{"compound": "cubic SrTl intermetallic", "space_group": "Pm-3m, cubic", "method": "DFT (LDA)", "unit cell volume [Å³]": 61.78, "number of atoms in the cell": 2}
{"compound": "tetragonal HfAuMn intermetallic", "space_group": "I4mm, tetragonal", "method": "DFT-r2SCAN", "remark": "not the ground state", "cell volume [Å³]": 106.3, "number of atoms in the cell": 6}
{"compound": "triclinic Ta3VO10 (tantalum vanadium oxide)", "space_group": "P1, triclinic", "method": "DFT-HSE06", "unit cell volume (14 atoms) [Å³]": 162.6, "volume per atom [Å³]": 11.61}
{"compound": "hexagonal ScPd2Zn3 intermetallic", "space_group": "P6/mmm, hexagonal", "method": "TM", "cell volume [Å³]": 94.76, "number of atoms in the cell": 6}
{"compound": "orthorhombic TiO2 (titanium oxide)", "space_group": "Pnma, orthorhombic", "method": "DFT-r2SCAN", "cell volume [Å³]": 197.4, "number of formula units Z": 4}
{"compound": "orthorhombic IrSiGe", "space_group": "Pmn21, orthorhombic", "method": "HSE12", "volume of the unit cell (Z = 2) [Å³]": 96.28, "volume per atom [Å³]": 16.05}
{"compound": "orthorhombic CaRh2Sn2 intermetallic", "space_group": "Fmmm, orthorhombic", "method": "DFT-r2SCAN", "unit cell volume [Å³]": 433.3, "number of atoms in the cell": 20}
{"compound": "triclinic PtO(SeO4)", "space_group": "P-1, triclinic", "method": "r2SCAN+rVV10", "unit cell volume [Å³]": 166.0, "number of formula units Z": 2}
{"compound": "tetragonal KNaNiF4 (potassium sodium nickel fluoride)", "space_group": "I4mm, tetragonal", "method": "DFT-PBEsol", "volume of the conventional unit cell [Å³]": 193.7, "number of formula units Z": 2}
{"compound": "LaPtNbO6", "space_group": "P21/c", "method": "DFT-r2SCAN", "unit-cell volume (36 atoms) [Å³]": 465.1}
{"compound": "orthorhombic In3AlP3As", "space_group": "Pmm2, orthorhombic", "method": "DFT-PBEsol", "cell volume [Å³]": 197.5, "number of atoms in the cell": 8}
{"compound": "ScKSe2", "space_group": "R3m", "method": "DFT-r2SCAN", "unit cell volume (hexagonal axes, Z = 3) [Å³]": 345.2}
{"compound": "orthorhombic CaAs2 (calcium arsenide)", "space_group": "Pnma, orthorhombic", "method": "DFT-r2SCAN", "unit cell volume [Å³]": 277.7, "number of atoms in the cell": 12}
{"compound": "SrGa2P2", "space_group": "R-3m", "method": "rev-vdW-DF2", "unit cell volume (hexagonal axes) [Å³]": 338.0, "number of formula units Z": 3}
{"compound": "SiGe7", "space_group": "Pmm2", "method": "DFT-PBE", "conventional cell volume [Å³]": 187.7, "number of atoms in the cell": 8, "volume per atom [Å³]": 23.47}
{"compound": "CsRbHgGeSe4", "space_group": "I222", "method": "DFT-r2SCAN", "cell volume [Å³]": 508.6, "number of atoms in the cell": 16}
{"compound": "tetragonal GdReO4Br2", "space_group": "I-4m2, tetragonal", "method": "DFT-r2SCAN", "volume of the unit cell [Å³]": 367.2, "number of atoms in the cell": 16, "volume per atom [Å³]": 22.95}
{"compound": "cubic Rb3TeF", "space_group": "Pm-3m, cubic", "method": "r2SCAN+D3(BJ)-ATM", "volume of the unit cell [Å³]": 165.1, "number of formula units Z": 1}
{"compound": "trigonal HgZn2Te3 (mercury zinc telluride)", "space_group": "P3m1, trigonal", "method": "DFT-PBEsol", "unit-cell volume (6 atoms) [Å³]": 180.6}
{"compound": "tetragonal TlK4CuO2S", "space_group": "P4/mmm, tetragonal", "method": "HISS+SOC", "unit-cell volume (Z = 1) [Å³]": 240.3}
{"compound": "tetragonal Rh2MgIn intermetallic", "space_group": "P4/mmm, tetragonal", "method": "DFT-HSE06", "cell volume V (4 atoms) [Å³]": 62.04}
{"compound": "tetragonal HfCu2Al intermetallic", "space_group": "P4mm, tetragonal", "method": "DFT-r2SCAN", "unit-cell volume [Å³]": 59.14, "number of formula units Z": 1}
{"compound": "SrO", "space_group": "Pm-3m", "method": "PBE0", "volume of the conventional unit cell (2 atoms) [Å³]": 29.78}
{"compound": "hexagonal Lu3O (lutetium oxide)", "space_group": "P63/mcm, hexagonal", "method": "DFT-HSE06", "conventional cell volume (Z = 2) [Å³]": 176.7}
{"compound": "orthorhombic Al2GaPAs2", "space_group": "Imm2, orthorhombic", "method": "r2SCAN+D4", "volume of the unit cell [Å³]": 261.2, "number of formula units Z": 2}
{"compound": "tetragonal TlBi2O4Br", "space_group": "P4/nbm, tetragonal", "method": "r2SCAN+rVV10", "cell volume V [Å³]": 275.7, "number of atoms in the cell": 16}
{"compound": "rhombohedral SrCO3", "space_group": "R3m, rhombohedral", "method": "rev-vdW-DF2", "unit cell volume (hexagonal axes, Z = 3) [Å³]": 191.4}
{"compound": "hexagonal LaPdP (lanthanum palladium phosphide)", "space_group": "P-6m2, hexagonal", "method": "DFT-r2SCAN", "unit cell volume [Å³]": 63.54, "number of atoms in the cell": 3}
{"compound": "orthorhombic Ni5PdGe3 (nickel palladium germanide)", "space_group": "Amm2, orthorhombic", "method": "SOGGA", "conventional cell volume (18 atoms) [Å³]": 216.1}
{"compound": "rhombohedral GdScO2 (gadolinium scandium oxide)", "space_group": "R-3m, rhombohedral", "method": "DFT-r2SCAN", "unit-cell volume (hexagonal axes) [Å³]": 153.2, "number of atoms in the cell": 12, "volume per atom [Å³]": 12.77}
{"compound": "rhombohedral InAlO3 (indium aluminum oxide)", "space_group": "R3c, rhombohedral", "method": "DFT-PBE", "conventional cell volume (hexagonal axes, 30 atoms) [Å³]": 316.1, "volume per atom [Å³]": 10.54}
{"compound": "Ca4Y3S8", "space_group": "C2/m", "method": "DFT-r2SCAN", "conventional cell volume [Å³]": 701.1, "number of formula units Z": 2}